Computed values

crystal & symmetry & theory & saturation magnetisation μ_0M_s [T] & spin polarization at EF [%] \\
\hline
cubic BRh₆Th₂ & Fm3̄m & r2SCAN & 0.079 & 0.0 \\